Calculations on Ni3SnO5 [C2/c] with r²SCAN+U+rVV10 yield a cell volume V of 380.5 Å³ and a number of atoms in the cell of 36.
With r²SCAN+rVV10, we obtain for trigonal Br₂NZr₂ [No. 164] a volume of the unit cell (5 atoms) of 97.95 Å³ and a volume per atom of 19.59 Å³.
Calculations on tetragonal AlTi₂W [No. 123] with r²SCAN yield a unit cell volume of 64.40 Å³ and a number of formula units Z of 1.
Calculations on orthorhombic I₃La [No. 63] with r²SCAN+D3(BJ) yield a unit-cell volume of 631.1 Å³ and a number of atoms in the cell of 16.
With r²SCAN, we obtain for monoclinic CrFLaO₄ [No. 12] a unit cell volume of 480.8 Å³ and a number of atoms in the cell of 28.
Calculations on rutile PtO2 [P42/mnm] with r²SCAN yield a unit cell volume of 65.34 Å³ and a number of formula units Z of 2.
With HSE, we obtain for tetragonal F₄PbYb [No. 141] a volume of the unit cell (24 atoms) of 387.6 Å³ and a volume per atom of 16.15 Å³.
With PET-OMAD-S (machine-learned potential), we obtain for orthorhombic AlAs₂In₃P₂ [No. 42] a unit cell volume of 810.9 Å³ and a number of formula units Z of 4.